Compound & Symmetry & Case & Theory & Remark & Result \\
\hline
MgBeSe2 & #8 & - & r2SCAN meta-GGA & signs depend on the cell's orientation & ions' part of the Pockels coefficient (r42) -0.98 pm/V; ions' part of the Pockels coefficient (r23) -0.84 pm/V; ions' part of the Pockels coefficient (r11) 0.86 pm/V; ions' part of the Pockels coefficient (r62) -0.47 pm/V; ions' part of the Pockels coefficient (r33) 0.11 pm/V; ions' part of the Pockels coefficient (r13) 0.23 pm/V \\
ScNi4Ga & #65 & - & r2SCAN meta-GGA & - & volume 13.0 Å³ per atom \\
CaMgPI & #164 & - & HSE06 hybrid DFT & - & calculated least direct gap 3.35 eV; density 3.11 g/cm³ \\
Cd6SSeTe4 & P3m1 & - & DFT (PBEsol) & - & volume 31.5 Å³ per atom \\
RuSnPb & Ima2 & - & HSE06 hybrid DFT & - & calculated band gap 0.00 eV \\
Sr2Fe2OS2Cl2 & #139 & uniaxially strained by -1% along [001] & HSE06 hybrid DFT & - & largest spin moment on one atom 3.572 μB; energy relative to the unstrained cell 0.504 meV/atom; uniaxial stress, positive in tension -0.829 GPa \\
RbBaSiO3(OH) & #4 & - & r2SCAN meta-GGA & - & mean Bader charge (Rb) 0.85 e; mean Bader charge (Ba) 1.64 e; mean Bader charge (H) 0.61 e; mean Bader charge (Si) 3.29 e; mean Bader charge (O) -1.60 e \\
Os2MnAl & #225 & - & r2SCAN meta-GGA & - & volume 13.3 Å³ per atom \\
ScHf3Si4 & #6 & - & r2SCAN meta-GGA & - & highest vibration at Γ, without the longitudinal shift 406 cm⁻¹; lowest optical vibration 112 cm⁻¹; frequency of Sc in step with its own copies 241.5 cm⁻¹ \\
Zr4Mn3Fe3Ni2 & #187 & - & r2SCAN meta-GGA & - & bulk modulus 118 GPa \\
Mg3Nb2O8 & Cmce & Sm on Mg's site, site 8e at 0.25 0.13 0.25 & r2SCAN with HSE06 band edges & further charges may be stable; 4f levels left out & transition level above valence band (+1/0) 4.82 eV; transition level below conduction band (+1/0) 1.30 eV \\
Li2Ba2SbAs & #187 & La_Ba center, under the most favorable growth conditions for the defect & r2SCAN+rVV10 with HSE06 band edges & further charges may be stable & formation energy with Fermi level at valence band top (charge +1) -0.58 eV; formation energy with Fermi level at valence band top (charge -1) 2.31 eV \\
V6FeSi & #200 & - & r2SCAN meta-GGA & - & absorption of a small sphere in water (400 to 700 nm) 11 μm²/μm³; absorption of a small sphere in water (700 to 1350 nm) 2.8 μm²/μm³ \\
ZrFeIn5 & P4/mmm & - & r2SCAN with spin–orbit coupling & - & magnetic anisotropy constant -1.16 MJ/m³; magnetic anisotropy energy -1.1 meV per magnetic atom \\
olivine-type NaYGeO4 & - & - & r2SCAN meta-GGA & - & electron mass (along a) 0.44 m_e; electron mass (along c) 0.47 m_e; electron mass (along b) 0.48 m_e \\
MgRhP & #14 & - & r2SCAN+rVV10 & - & net magnetic moment 0.00 μB per atom \\
NbCrB4 & #191 & - & r2SCAN meta-GGA & - & interband ε2 (0.5 eV) 53; interband ε2 (0.75 eV) 56; interband ε2 (1 eV) 56; interband ε2 (1.25 eV) 39; interband ε2 (1.5 eV) 32; interband ε2 (2 eV) 21 \\
Ca2Au7Ga & P-4m2 & - & r2SCAN meta-GGA & - & mean Bader charge (Ca) 1.49 e; mean Bader charge (Au) -0.51 e; mean Bader charge (Ga) 0.59 e \\
LaPt3Ga6 & #11 & - & r2SCAN meta-GGA & - & states at the Fermi level 0.32 per eV per atom \\
La2TbTiO6 & #31 & - & r2SCAN+U & - & density 6.88 g/cm³; energy above competing phases 36 meV/atom \\
Ti3AlO & #63 & - & r2SCAN meta-GGA & - & interband ε2 (0.5 eV) 60; interband ε2 (0.75 eV) 43; interband ε2 (1 eV) 29; interband ε2 (1.25 eV) 24; interband ε2 (1.5 eV) 22; interband ε2 (2 eV) 21 \\
H2InI2Br3 & #1 & - & PBEsol+D3(BJ) & - & volume 27.4 Å³ per atom \\
Ba7Bi3N2 & #139 & - & DFT (PBEsol) & - & density of states within about 0.4 eV of the Fermi level 0.599 states/eV per atom \\
F-43m AlAs(110) on a P-43m Cu3TaSe4(110) substrate & - & - & r2SCAN+rVV10 & - & work of separation 0.826 J/m²; shortest distance across 2.31 Å; interface dipole 0.443 eV \\
Ni5Ga2Al & #65 & - & r2SCAN meta-GGA & - & interband ε2 (3 eV) 8.5; interband ε2 (5 eV) 10 \\
CaGa2SnAs4 & #121 & - & r2SCAN+rVV10 & - & shear modulus 13 GPa; Young's modulus 37 GPa \\
P3_121 GeO2(10-11) on a Fm-3m CdO(100) substrate & - & - & r2SCAN+rVV10 & - & shortest distance across 1.77 Å; interface dipole 1.35 eV \\
Ba2Pt4NiGe3 & #115 & neutral V_Pt center (site 1 of 3), cell size N_atoms = 30 & r2SCAN+rVV10 & - & density of states within about 0.4 eV of the Fermi level 0.743 states/eV per atom \\
Rb4AuOBr & I4mm & - & r2SCAN+rVV10 & - & electron density of states mass 2.7 m_e; effective density of conduction states at 300 K 1.1e+20 per cm³; distance to the next conduction band 1.12 eV; hole mass 1.4 m_e; hole density of states mass 6.6 m_e; effective density of valence states at 300 K 4.3e+20 per cm³ \\
F-43m InAs(110) on F-43m CuI(110) & - & - & r2SCAN+rVV10 with HSE06 band edges & - & valence offset (film less substrate) 0.336 eV; conduction offset (film less substrate) -1.93 eV \\
KInZrF6 & P-31c & - & r2SCAN meta-GGA & - & energy above hull 87 meV/atom; cohesive energy 4.90 eV/atom; density 3.50 g/cm³ \\
LiZn3Se4 (001) surface & #121 & - & r2SCAN+rVV10 & - & surface energy 0.36 J/m² \\